Computed values

Q: What does r2SCAN+rVV10 give for TiNb2Mo2Co (I4/mmm)?
A: The volume of the unit cell (Z = 4) is 370.1 Å³.